DFT results

| Formula | Symmetry | Method | Result |
|---|---|---|---|
| Ti₃Ga | Fm3̄m, no. 225 | PBEsol | unit-cell volume 253.0 Å³; number of atoms in the cell 16; volume per atom 15.81 Å³ |
| chalcopyrite copper aluminum disulfide | - | PBE+D3(BJ) | volume of the conventional unit cell (16 atoms) 289.6 Å³; volume per atom 18.10 Å³ |
| Ta₂CN | C2/m, no. 12 | PET-OMAD-S (machine-learned potential) | cell volume (Z = 4) 171.7 Å³ |
| ZnNbVO₆ | Cm, no. 8 | MACE-MPA-0 (machine-learned potential) | volume of the conventional unit cell 223.1 Å³; number of atoms in the cell 18 |
| Cu₄Si | I4/m, no. 87 | r2SCAN | cell volume 115.7 Å³; number of formula units Z 2 |
| zirconia | Pbca, no. 61 | r2SCAN | cell volume V 320.4 Å³; number of atoms in the cell 24; volume per atom 13.35 Å³ |
| rhombohedral germanium telluride | - | PET-OMAD-S (machine-learned potential) | conventional cell volume (hexagonal axes, 6 atoms) 156.5 Å³ |
| Rh2CdZn3 | Cmmm | r2SCAN | volume of the unit cell 173.2 Å³; number of formula units Z 2 |
| Ta₂Co₂Al | P4/mbm, no. 127 | PBEsol | volume of the unit cell (10 atoms) 140.6 Å³ |
| Ge₃Si | C2/m, no. 12 | PBEsol | unit cell volume 354.8 Å³; number of formula units Z 4 |
| Cu₂InScO₄ | P2/m, no. 10 | PBE | unit cell volume (Z = 1) 110.7 Å³; volume per atom 13.84 Å³ |
| CaMnBi₂ | P4/nmm, no. 129 | r²SCAN+rVV10 | unit cell volume 221.0 Å³; number of atoms in the cell 8; volume per atom 27.62 Å³ |